First-principles data

compound & symmetry & theory & volume of the unit cell [Å³] & number of formula units Z \\
\hline
hexagonal AuSiYb & P63/mmc & DFT (r2SCAN) & 125.3 & 2 \\
Sr3Ca3Sn2Si & P-62c & GAM & 635.1 & 2 \\